Computed values

formula, space group, functional, result
hexagonal Hf5Ga3, #193, DFT-r2SCAN, volume of the unit cell (16 atoms) 310.0 Å³
rhombohedral LaMg2Au4Zn, #166, DFT-r2SCAN, "volume of the unit cell (hexagonal axes, Z = 3) 483.1 Å³"
trigonal indium mononitride, #156, DFT-r2SCAN, volume of the unit cell 57.80 Å³; number of atoms in the cell 4
triclinic Nb2Br7F3, #2, r²SCAN+rVV10, volume of the unit cell 705.4 Å³; number of atoms in the cell 24; volume per atom 29.39 Å³
tetragonal Ba3HfO5, #121, DFT-r2SCAN, volume of the unit cell (Z = 8) 1338 Å³
rhombohedral In3Ga2Al2P7, #160, PET-OMAD-S+D3(BJ) (machine-learned potential), "volume of the unit cell (hexagonal axes, 42 atoms) 915.6 Å³; volume per atom 21.80 Å³"
rocksalt lutetium monosulfide, #225, DFT-PBEsol, volume of the unit cell (Z = 4) 149.4 Å³; volume per atom 18.67 Å³
trigonal Cd5HgS5Te, #156, MACE-MPA-0 (machine-learned potential), volume of the unit cell (Z = 1) 336.9 Å³; volume per atom 28.07 Å³